First-principles data

At the hybrid DFT (HSE06) level, rhombohedral Ca₅O₉ (space group R3̄m) shows a unit cell volume (hexagonal axes) of 580.4 Å³ and a number of atoms in the cell of 42.